Calculated properties

At the PET-MAD-S 1.6+D3(BJ) (machine-learned potential) level, Mg<sub>5</sub>CdO<sub>6</sub> (Amm2) shows a unit-cell volume of 279.7 Å³ and a number of formula units Z of 2.